Sc₃V₁₁C₁₂ (space group Cm, no. 8)
functional: r²SCAN
magnetic moment: 0.00 μB/formula unit

MnNi₆In₂Ge₄ (space group P6/mmm, no. 191)
functional: PBE
total spin moment: 0.00 μB/formula unit

YRhTe (space group F-43m)
functional: r²SCAN+rVV10
magnetic moment: 0.00 μB/formula unit

BaYCuMnO₅ (space group P4/nmm, no. 129)
functional: HSE06
magnetic moment: 0.00 μB/formula unit